First-principles data

Ti8MnGe2 [Immm] by DFT-r2SCAN => Ge quadrupolar coupling magnitude 14.6 MHz, highest-frequency Ge NQR line 2.26 MHz